Computed values

PBE+D3(BJ) gives Mo3ReS6Se2 [P-6m2] a magnetic moment of 0.46 μB/formula unit.